First-principles data

Sc3TaAl8 [R3m, rhombohedral] by r²SCAN → unscreened plasma energy of free electrons 2.61 eV, least unscreened plasma energy over polarisations 2.04 eV, lowest plasmon 15.95 eV, sunlight absorbed by an opaque piece 41 %, daylight through a 10 nm film 15 %, width of hyperbolic range 0.00 eV
PtAu5 [Cmmm, orthorhombic] by r²SCAN → unscreened plasma energy of free electrons 7.46 eV, least unscreened plasma energy over polarisations 7.22 eV, plasmonic quality −ε1/ε2 at 633 nm 0.89, sunlight absorbed by an opaque piece 27 %, daylight through a 10 nm film 33 %, width of hyperbolic range 0.00 eV
ScHf2Ru4Al [R-3m, rhombohedral] by r²SCAN → unscreened plasma energy of free electrons 4.44 eV, least unscreened plasma energy over polarisations 4.36 eV, lowest plasmon 15.93 eV, sunlight absorbed by an opaque piece 47 %, daylight through a 10 nm film 28 %, width of hyperbolic range 0.00 eV
TiSbTe4 [C2/m, monoclinic] by r²SCAN+rVV10 → unscreened plasma energy of free electrons 3.13 eV, least unscreened plasma energy over polarisations 2.44 eV, lowest plasmon 17.12 eV, sunlight absorbed by an opaque piece 52 %, daylight through a 10 nm film 31 %, width of hyperbolic range 0.00 eV
ZrTaMnRu [P4mm, tetragonal] by r²SCAN → unscreened plasma energy of free electrons 3.83 eV, least unscreened plasma energy over polarisations 3.46 eV, lowest plasmon 13.27 eV, sunlight absorbed by an opaque piece 45 %, daylight through a 10 nm film 14 %, width of hyperbolic range 0.00 eV
Sc4Au3Zn [R-3m] by r²SCAN → unscreened plasma energy of free electrons 4.37 eV, least unscreened plasma energy over polarisations 3.90 eV, lowest plasmon 12.32 eV, plasmonic quality −ε1/ε2 at 633 nm 0.14, sunlight absorbed by an opaque piece 44 %, daylight through a 10 nm film 47 %
AgAu2Zn8 [Immm, orthorhombic] by r²SCAN → unscreened plasma energy of free electrons 7.17 eV, least unscreened plasma energy over polarisations 6.50 eV, lowest plasmon 11.44 eV, plasmonic quality −ε1/ε2 at 633 nm 1.1, sunlight absorbed by an opaque piece 24 %, daylight through a 10 nm film 21 %
Ti2Pd3Au3 [R32, rhombohedral] by r²SCAN → unscreened plasma energy of free electrons 3.76 eV, lowest plasmon 10.03 eV, sunlight absorbed by an opaque piece 47 %, daylight through a 10 nm film 23 %, width of hyperbolic range 0.00 eV, mean interband ε2 from 800 to 2500 nm 16
YRu4P12 [Im-3] by r²SCAN → unscreened plasma energy of free electrons 1.62 eV, lowest plasmon 21.90 eV, interband onset 0.32 eV, sunlight absorbed by an opaque piece 58 %, daylight through a 10 nm film 28 %, mean interband ε2 from 800 to 2500 nm 7.5
ScNiZnIn [F-43m, cubic] by r²SCAN → unscreened plasma energy of free electrons 4.25 eV, lowest plasmon 13.44 eV, plasmonic quality −ε1/ε2 at 633 nm 0.11, sunlight absorbed by an opaque piece 46 %, daylight through a 10 nm film 34 %, mean interband ε2 from 800 to 2500 nm 29
Sc3InSn2 [C2/c, monoclinic] by r²SCAN → unscreened plasma energy of free electrons 2.52 eV, least unscreened plasma energy over polarisations 2.16 eV, lowest plasmon 13.75 eV, sunlight absorbed by an opaque piece 43 %, daylight through a 10 nm film 20 %, width of hyperbolic range 0.00 eV
Ni2ZnP2 [C2/m, monoclinic] by r²SCAN → unscreened plasma energy of free electrons 5.04 eV, least unscreened plasma energy over polarisations 4.25 eV, lowest plasmon 18.85 eV, sunlight absorbed by an opaque piece 47 %, daylight through a 10 nm film 25 %, width of hyperbolic range 0.00 eV
MgNbPd2 [P4/mmm, tetragonal] by r²SCAN → unscreened plasma energy of free electrons 5.32 eV, least unscreened plasma energy over polarisations 4.78 eV, lowest plasmon 10.54 eV, plasmonic quality −ε1/ε2 at 633 nm 0.47, sunlight absorbed by an opaque piece 35 %, daylight through a 10 nm film 27 %
Au3Cd5 [I4/mcm, tetragonal] by r²SCAN → unscreened plasma energy of free electrons 5.27 eV, lowest plasmon 8.99 eV, plasmonic quality −ε1/ε2 at 633 nm 1.3, sunlight absorbed by an opaque piece 20 %, daylight through a 10 nm film 17 %, width of hyperbolic range 0.00 eV
Sc6Ru5Ge [Immm, orthorhombic] by r²SCAN → unscreened plasma energy of free electrons 4.01 eV, least unscreened plasma energy over polarisations 2.86 eV, lowest plasmon 13.06 eV, sunlight absorbed by an opaque piece 42 %, daylight through a 10 nm film 31 %, width of hyperbolic range 0.00 eV
Mg14ZnSb [Amm2] by r²SCAN → unscreened plasma energy of free electrons 4.59 eV, least unscreened plasma energy over polarisations 4.27 eV, lowest plasmon 11.58 eV, plasmonic quality −ε1/ε2 at 633 nm 1.9, sunlight absorbed by an opaque piece 15 %, daylight through a 10 nm film 19 %
Sr3Pt8Sn [R3m] by r²SCAN → unscreened plasma energy of free electrons 3.51 eV, least unscreened plasma energy over polarisations 3.26 eV, lowest plasmon 22.09 eV, sunlight absorbed by an opaque piece 42 %, daylight through a 10 nm film 21 %, width of hyperbolic range 0.00 eV
Rh2NiSi [Fm-3m] by r²SCAN → unscreened plasma energy of free electrons 1.91 eV, lowest plasmon 19.19 eV, sunlight absorbed by an opaque piece 42 %, daylight through a 10 nm film 19 %, mean interband ε2 from 800 to 2500 nm 38
La3NiSn [P63/mmc, hexagonal] by r²SCAN → unscreened plasma energy of free electrons 2.84 eV, least unscreened plasma energy over polarisations 2.22 eV, lowest plasmon 11.31 eV, plasmonic quality −ε1/ε2 at 633 nm 0.12, sunlight absorbed by an opaque piece 43 %, daylight through a 10 nm film 25 %
Sc5MgNi4 [P4/mmm, tetragonal] by r²SCAN → unscreened plasma energy of free electrons 5.16 eV, least unscreened plasma energy over polarisations 4.82 eV, lowest plasmon 12.99 eV, plasmonic quality −ε1/ε2 at 633 nm 0.07, sunlight absorbed by an opaque piece 41 %, daylight through a 10 nm film 42 %
La2Rh2Ga3 [C2/m, monoclinic] by r²SCAN → unscreened plasma energy of free electrons 3.85 eV, least unscreened plasma energy over polarisations 3.28 eV, lowest plasmon 13.24 eV, plasmonic quality −ε1/ε2 at 633 nm 0.09, sunlight absorbed by an opaque piece 43 %, daylight through a 10 nm film 26 %
Rh4Zn3Si [I4/mmm, tetragonal] by r²SCAN → unscreened plasma energy of free electrons 5.93 eV, least unscreened plasma energy over polarisations 5.86 eV, lowest plasmon 19.34 eV, sunlight absorbed by an opaque piece 43 %, daylight through a 10 nm film 26 %, width of hyperbolic range 0.00 eV
YAl [Cmcm, orthorhombic] by r²SCAN → unscreened plasma energy of free electrons 3.24 eV, least unscreened plasma energy over polarisations 2.67 eV, lowest plasmon 13.12 eV, plasmonic quality −ε1/ε2 at 633 nm 0.19, sunlight absorbed by an opaque piece 49 %, daylight through a 10 nm film 40 %
Mg3Ru3Ge2Si [P-62m] by r²SCAN → unscreened plasma energy of free electrons 2.95 eV, least unscreened plasma energy over polarisations 2.19 eV, lowest plasmon 18.77 eV, sunlight absorbed by an opaque piece 50 %, daylight through a 10 nm film 24 %, width of hyperbolic range 0.00 eV